Computed values

amorphous Hf50Al37Ta13 oxide / r2SCAN+rVV10 (remark: a learned potential made the glass) / S$_{vib}$(300 K) 2.16 k_B per atom / ZPE 75.7 meV per atom
amorphous Fe$_{68}$Si$_{16}$Zr$_{16}$ alloy / r²SCAN (remark: a learned potential made the glass) / S$_{vib}$(300 K) 3.57 k_B per atom / ZPE 37.8 meV per atom
amorphous Fe$_{30}$Co$_{27}$Cr$_{27}$Nb$_{16}$ alloy / r²SCAN (remark: a learned potential made the glass; some cells are partly ordered) / S$_{vib}$(300 K) 3.72 k_B per atom / ZPE 34.6 meV per atom
a-Si$_{0.29}$C$_{0.34}$N$_{0.18}$H$_{0.19}$ (ρ = 2.584 g/cm³) / r2SCAN+rVV10 (remark: a learned potential made the glass) / S$_{vib}$(300 K) 0.992 k_B per atom / ZPE 152 meV per atom
amorphous Ge13Te55Se32 / r2SCAN+rVV10 (remark: a learned potential made the glass) / S$_{vib}$(300 K) 5.68 k_B per atom / ZPE 21.2 meV per atom
a-In$_2$O$_3$-WO$_3$ (33.3 mol% WO$_3$, balance In$_2$O$_3$) / r2SCAN+rVV10 (remark: a learned potential made the glass) / S$_{vib}$(300 K) 2.71 k_B per atom / ZPE 64.2 meV per atom
amorphous Zn74Mg15Zr11 oxide / r2SCAN+rVV10 (remark: a learned potential made the glass) / S$_{vib}$(300 K) 2.67 k_B per atom / ZPE 60.4 meV per atom
a-Se$_{61}$S$_{34}$Sb$_5$ / r2SCAN+rVV10 (remark: a learned potential made the glass) / S$_{vib}$(300 K) 4.94 k_B per atom / ZPE 29.9 meV per atom
a-ZnO-GeO$_2$-In$_2$O$_3$ (molar ratio 55.6:33.3:11.1) / r2SCAN+rVV10 (remark: a learned potential made the glass) / S$_{vib}$(300 K) 2.62 k_B per atom / ZPE 65.9 meV per atom
amorphous Co$_{66}$B$_{34}$ alloy / r²SCAN (remark: a learned potential made the glass) / S$_{vib}$(300 K) 2.61 k_B per atom / ZPE 58.3 meV per atom
amorphous Fe$_{75}$P$_{18}$W$_7$ alloy / r²SCAN (remark: a learned potential made the glass) / S$_{vib}$(300 K) 3.48 k_B per atom / ZPE 38.9 meV per atom
a-Ta$_2$O$_5$-ZrO$_2$ (molar ratio 40.8:59.2) / r2SCAN+rVV10 (remark: a learned potential made the glass) / S$_{vib}$(300 K) 2.38 k_B per atom / ZPE 70.5 meV per atom
a-Ni$_{52}$W$_{36}$N$_{12}$ / r²SCAN (remark: a learned potential made the glass) / S$_{vib}$(300 K) 3.68 k_B per atom / ZPE 40.0 meV per atom
a-Se$_{55}$As$_{28}$Ge$_{17}$ / r2SCAN+rVV10 (remark: a learned potential made the glass) / S$_{vib}$(300 K) 4.85 k_B per atom / ZPE 27.7 meV per atom
a-Al$_2$O$_3$-B$_2$O$_3$-SiO$_2$ (molar ratio 52.8:32.4:14.8) / r2SCAN+rVV10 (remark: a learned potential made the glass) / S$_{vib}$(300 K) 1.53 k_B per atom / ZPE 106 meV per atom
a-Al$_{0.75}$Si$_{0.25}$O$_{0.65}$N$_{0.65}$ / r2SCAN+rVV10 (remark: a learned potential made the glass) / S$_{vib}$(300 K) 1.44 k_B per atom / ZPE 97.2 meV per atom
a-Al$_{0.53}$Si$_{0.39}$B$_{0.08}$O$_{0.96}$N$_{0.49}$ / r2SCAN+rVV10 (remark: a learned potential made the glass) / S$_{vib}$(300 K) 1.47 k_B per atom / ZPE 102 meV per atom
a-Si$_{0.75}$C$_{0.25}$ (ρ = 2.384 g/cm³) / r2SCAN+rVV10 (remark: a learned potential made the glass) / S$_{vib}$(300 K) 1.92 k_B per atom / ZPE 76.6 meV per atom
a-Y$_2$O$_3$-HfO$_2$-ZrO$_2$ (molar ratio 22.7:40.5:36.8) / r2SCAN+rVV10 (remark: a learned potential made the glass) / S$_{vib}$(300 K) 2.44 k_B per atom / ZPE 64.6 meV per atom
a-Te$_{75}$Se$_{15}$Sb$_{10}$ / r2SCAN+rVV10 (remark: a learned potential made the glass) / S$_{vib}$(300 K) 6.11 k_B per atom / ZPE 16.9 meV per atom
amorphous Ga$_2$O$_3$/In$_2$O$_3$-doped SnO$_2$ (9.1 mol% Ga$_2$O$_3$ and 5.1 mol% In$_2$O$_3$) / r2SCAN+rVV10 (remark: a learned potential made the glass) / S$_{vib}$(300 K) 2.38 k_B per atom / ZPE 68.6 meV per atom
a-Si$_{0.78}$Zr$_{0.22}$O$_{1.43}$N$_{0.38}$ / r2SCAN+rVV10 (remark: a learned potential made the glass) / S$_{vib}$(300 K) 1.70 k_B per atom / ZPE 98.2 meV per atom
a-B$_2$O$_3$-CaO-SiO$_2$-Al$_2$O$_3$ (molar ratio 42.5:26.9:23.9:6.7) / r2SCAN+rVV10 (remark: a learned potential made the glass) / S$_{vib}$(300 K) 1.71 k_B per atom / ZPE 111 meV per atom
a-Si$_{0.56}$Mg$_{0.44}$O$_{1.12}$N$_{0.3}$ / r2SCAN+rVV10 (remark: a learned potential made the glass) / S$_{vib}$(300 K) 1.70 k_B per atom / ZPE 94.2 meV per atom
amorphous Fe$_{64}$B$_{26}$Ta$_{10}$ alloy / r²SCAN (remark: a learned potential made the glass) / S$_{vib}$(300 K) 2.98 k_B per atom / ZPE 51.4 meV per atom
a-Sb$_{35}$Se$_{27}$Te$_{25}$Ge$_{13}$ / r2SCAN+rVV10 (remark: a learned potential made the glass) / S$_{vib}$(300 K) 5.58 k_B per atom / ZPE 20.5 meV per atom
a-TiO$_2$-ZrO$_2$-La$_2$O$_3$ (molar ratio 54.9:35.2:9.9) / r2SCAN+rVV10 (remark: a learned potential made the glass) / S$_{vib}$(300 K) 2.27 k_B per atom / ZPE 69.3 meV per atom
a-Te$_{80}$Si$_{12}$Ge$_8$ / r2SCAN+rVV10 (remark: a learned potential made the glass) / S$_{vib}$(300 K) 5.65 k_B per atom / ZPE 22.5 meV per atom
a-Si$_{0.43}$N$_{0.31}$H$_{0.26}$ (ρ = 2.495 g/cm³) / r2SCAN+rVV10 (remark: a learned potential made the glass) / S$_{vib}$(300 K) 1.29 k_B per atom / ZPE 133 meV per atom
a-ZnO-SnO$_2$-Al$_2$O$_3$ (molar ratio 71.5:24.9:3.6) / r2SCAN+rVV10 (remark: a learned potential made the glass) / S$_{vib}$(300 K) 2.61 k_B per atom / ZPE 63.1 meV per atom
a-La$_2$O$_3$-TiO$_2$ (molar ratio 46:54) / r2SCAN+rVV10 (remark: a learned potential made the glass) / S$_{vib}$(300 K) 2.75 k_B per atom / ZPE 59.9 meV per atom
a-B$_2$O$_3$-MgO-SiO$_2$ (molar ratio 39.9:43.4:16.8) / r2SCAN+rVV10 (remark: a learned potential made the glass) / S$_{vib}$(300 K) 1.66 k_B per atom / ZPE 112 meV per atom